Computed values

Task: estimate the r²SCAN result for Na$_{2}$GeSe$_{3}$ [C2/m].
Answer: density 3.45 g/cm³, energy above competing phases 34 meV/atom and cohesive energy 3.14 eV/atom
In experiments on Na2GeSe3 (monoclinic, second modification), the density is 3.76 g/cm³ (experimental density).

Task: estimate the r²SCAN+rVV10 result for Ba$_{5}$W$_{2}$O$_{11}$ [C2/m].
Answer: density 7.10 g/cm³ and cohesive energy 6.28 eV/atom

Task: estimate the r²SCAN+rVV10 result for KNa$_{2}$CuO$_{2}$ [I4mm].
Answer: density 3.03 g/cm³, energy above competing phases 6 meV/atom and cohesive energy 3.42 eV/atom

Q: What does r²SCAN+rVV10 give for Rb$_{3}$AuPb$_{2}$Sn$_{2}$ [Pmmn]?
A: The density is 5.86 g/cm³ and the cohesive energy is 2.79 eV/atom.

Task: estimate the r²SCAN result for Ti4RuB2As [I4/mcm].
Answer: density 6.32 g/cm³, energy above competing phases 50 meV/atom, cohesive energy 5.97 eV/atom and states at Fermi level 0.48 per eV per atom

Task: estimate the vdW-DF3-opt2 result for SrIBr [Pnma].
Answer: density 4.36 g/cm³

Q: What does r²SCAN+rVV10 give for MnGa$_{2}$ [P4/mmm]?
A: The density is 7.28 g/cm³, the energy above competing phases is 17 meV/atom, the cohesive energy is 3.35 eV/atom and the states at Fermi level is 0.39 per eV per atom.

Q: What does r²SCAN+rVV10 give for GaAl [P3m1]?
A: The density is 4.84 g/cm³, the energy above competing phases is 89 meV/atom, the cohesive energy is 3.30 eV/atom and the states at Fermi level is 0.38 per eV per atom.